{"formula": "alpha-Sr2V2O7", "sg": "P-1", "xc": "r2SCAN+SOC", "VB spin splitting [meV]": 0.00, "linear spin-splitting coefficient for holes [eV Å]": 0.00, "conduction band spin-splitting energy [meV]": 0.00, "spin-splitting coefficient α_CB [eV Å]": 0.00}